Compound & Space group & Theory & Calculated electronic band gap [eV] \\
\hline
K$_3$B$_6$O$_{10}$Br & R3m & HSE06+D3 & 6.74 \\